Simulation summary

Q: What does r2SCAN give for La2O5Zn2 in No. 62?
A: The density is 6.49 g/cm³, the energy above the convex hull of competing phases is 52 meV/atom and the E_coh per atom is 5.50 eV/atom.

Q: What does HSE06 + spin-orbit coupling give for electrons as charge carriers in L12 PbPt3 in No. 221?
A: The 300 K Seebeck coefficient when doped to 1e+18 carriers per cubic centimeter is 29 μV/K, the 300 K Seebeck coefficient when doped to 1e+19 carriers per cubic centimeter is 28 μV/K, the 300 K Seebeck coefficient when doped to 1e+20 carriers per cubic centimeter is 22 μV/K and the 300 K Seebeck coefficient when doped to 1e+21 carriers per cubic centimeter is -33 μV/K.